Simulation summary

Q: What does rigid-ion Morse (force field) give for tetragonal SrTiO3 (I4/mcm) (remark: doubtful)?
A: The conventional cell volume (Z = 4) is 241.4 Å³.

Task: estimate the SCAN result for CuN3 (I41/a).
Answer: conventional cell volume (Z = 8) 391.0 Å³

Q: What does PET-MAD-S 1.6 (machine-learned potential) give for GaInC3N6 (#161)?
A: The conventional cell volume (hexagonal axes) is 826.6 Å³ and the number of formula units Z is 6.

Q: What does CHGNet 0.3.0 (machine-learned potential) give for VTiLa2O6 (#123)?
A: The conventional cell volume is 124.6 Å³, the number of formula units Z is 1 and the volume per atom is 12.46 Å³.

Q: What does DFT-r2SCAN give for Zn3Sb2 (Pn-3m)?
A: The conventional cell volume (Z = 2) is 247.7 Å³.

Task: estimate the DFT-r2SCAN result for CaFeO4B (#8).
Answer: conventional cell volume 310.0 Å³ and number of formula units Z 4

Q: What does r²SCAN+rVV10 give for cubic Laves phase Pt2Tm?
A: The conventional cell volume is 431.0 Å³, the number of atoms in the cell is 24 and the volume per atom is 17.96 Å³.

Task: estimate the DFT-PBEsol result for Ba2TeO (#123).
Answer: conventional cell volume 134.0 Å³ and number of formula units Z 1

Task: estimate the DFT-HSE06 result for AgInSSe (Cc).
Answer: conventional cell volume 423.5 Å³ and number of formula units Z 4

Q: What does DFT-r2SCAN give for CaIn3Ge4 (P3m1)?
A: The conventional cell volume (Z = 10) is 2001 Å³ and the volume per atom is 25.01 Å³.

Q: What does MACE-MPA-0 (machine-learned potential) give for KLiNb2S6 (R3)?
A: The conventional cell volume (hexagonal axes) is 772.5 Å³, the number of formula units Z is 3 and the volume per atom is 25.75 Å³.

Q: What does HISS+SOC give for CaSrN4 (#5)?
A: The conventional cell volume is 175.4 Å³ and the number of formula units Z is 2.

Task: estimate the DFT-r2SCAN result for La5Sn4 (C2/m).
Answer: conventional cell volume 593.6 Å³, number of formula units Z 2 and volume per atom 32.98 Å³

Q: What does DFT-r2SCAN give for MoTi2Cd (#123)?
A: The conventional cell volume is 69.15 Å³ and the number of formula units Z is 1.

Q: What does GFN1-xTB (tight binding) give for Ga5NAs4 (#44)?
A: The conventional cell volume is 426.4 Å³, the number of formula units Z is 2 and the volume per atom is 21.32 Å³.

Q: What does HSE06+D3 give for 1T-HfS2 (#164)?
A: The conventional cell volume is 68.19 Å³, the number of formula units Z is 1 and the volume per atom is 22.73 Å³.

Task: estimate the DFT-HSE06 result for Al6RbCsGe2Sb4 (#15).
Answer: conventional cell volume 3232 Å³, number of formula units Z 8 and volume per atom 28.86 Å³

Task: estimate the DFT-r2SCAN result for Ti4Y3LuO14 (#166).
Answer: conventional cell volume (hexagonal axes) 766.3 Å³ and number of atoms in the cell 66

Q: What does PET-OMat-S+D3(BJ) (machine-learned potential) give for Hf3Si3As8 (#5)?
A: The conventional cell volume (28 atoms) is 606.9 Å³ and the volume per atom is 21.68 Å³.

Task: estimate the PET-OMAD-S (machine-learned potential) result for Zn2SrAs2 (#164).
Answer: conventional cell volume (Z = 1) 109.1 Å³ and volume per atom 21.83 Å³

Q: What does DFT-r2SCAN give for TiNbAl6 (C2/m)?
A: The conventional cell volume is 250.8 Å³ and the number of atoms in the cell is 16.

Task: estimate the DFT-r2SCAN result for BiAuMg3 (#11).
Answer: conventional cell volume 233.5 Å³ and number of atoms in the cell 10

Task: estimate the r²SCAN+D4 result for RbHCl2 (I4/mcm).
Answer: conventional cell volume 412.8 Å³ and number of formula units Z 4

Task: estimate the DFT-PBE result for Na7W (Pm-3).
Answer: conventional cell volume (8 atoms) 234.2 Å³